CaGa2 (space group P6_3/mmc); r2SCAN + spin-orbit coupling (remark: The undoped crystal's own electrons and holes change the coefficient by 10 μV/K or more up to 10²⁰ per cm³ at 300 K, up to 10²⁰ at 600 K and up to 10²¹ at 900 K, and the second set's often at heavier doping and lower temperature too. Those values, of which some even have their sign reversed, hang on the overlap, and on giving electrons and holes the same relaxation time. r2SCAN can close a real gap. HSE06 gives these bands no gap); number density of carriers of each sign without doping at 300 K: 3.5e+20 cm^-3; number density of carriers of each sign without doping at 600 K: 3.8e+20 cm^-3; number density of carriers of each sign without doping at 900 K: 4.2e+20 cm^-3
WMoRuIr (space group Pmmm); r2SCAN meta-GGA; total DOS at the Fermi energy calculated with SOC: 0.75 per eV per atom
K2LiUBr6 (space group Fm-3m); r2SCAN+U; nearest-neighbour Li–Br distance: 2.69 angstrom; nearest-neighbour U–Br distance: 2.88 angstrom; nearest-neighbour K–Br distance: 3.94 angstrom
junction between GaAsSb (Sb fraction 0.4375) and InGaAs (In fraction 0.5625) grown on InP(001); HSE06 + spin-orbit coupling; E_c(In0.5625Ga0.4375As) - E_c(GaAs0.5625Sb0.4375): -0.431 eV; E_v(GaAs0.5625Sb0.4375) - E_v(In0.5625Ga0.4375As): 0.341 eV; calculated band gap E_g of GaAs0.5625Sb0.4375: 0.690 eV; calculated band gap E_g of In0.5625Ga0.4375As: 0.601 eV
a-HfO2–Al2O3 (94.2 mol% HfO2, 5.8 mol% Al2O3); r2SCAN+rVV10 (remark: a learned potential made the glass; this method failed its lab check; its conductivities tend to be low); κ at 300 K in the Allen-Feldman model: 0.833 W/(m K); heat diffusivity at 300 K: 0.329 mm²/s
OsIBr3 (space group Cc); r2SCAN+rVV10; electron effective mass perpendicular to the ab plane: 2.4 mₑ; effective mass of electrons along the crystallographic b axis: 4.5 mₑ; electron m* (∥ a): 14 mₑ
V4AuGaC2 (space group P-6m2); r2SCAN meta-GGA; electric field gradient V_zz at Ga: -13.7 ×10²¹ V/m²; EFG asymmetry parameter η at the Ga site: 0.00; modulus of the gallium nuclear quadrupole coupling e²Qq/h: 56.4 MHz; highest pure quadrupole resonance frequency of gallium: 28.2 MHz; EFG asymmetry parameter η at the C site: 0.00
CaF2 (space group Fm-3m), La on Ca's site next to interstitial F; HSE06 hybrid DFT (remark: the host may rearrange around La_Ca–F_i(-1)); (0/−1) CTL above the VBM: 9.06 eV; (0/−1) CTL below the CBM: 0.40 eV
Gd2WO6 (space group P2_12_12_1); r2SCAN meta-GGA; square root of the per-axis mean-square displacement (MSD) of Gd at 0 K: 0.032 angstrom; square root of the per-axis mean-square displacement (MSD) of W at 0 K: 0.027 angstrom; square root of the per-axis mean-square displacement (MSD) of O at 0 K: 0.057 angstrom
CaHI (space group P4/nmm); r2SCAN+rVV10; constant-volume specific heat capacity at 298 K: 0.324 kJ/(kg K)
C2H6FeO6 (space group P2_1/c); r2SCAN+U+rVV10 shifted to the HSE06 gap; static refractive index n(0): 1.58; high-frequency dielectric constant: 2.50; refractive index at 589 nm: 1.60; zero-frequency electronic birefringence Δn(0): 0.089; Δn at 589 nm: 0.097; V-number: 44
NbVPt2 (space group P4/mmm); r2SCAN meta-GGA; bulk resistivity times mean free path along the axis where the product is largest: 10.1 ×10⁻¹⁶ Ω m²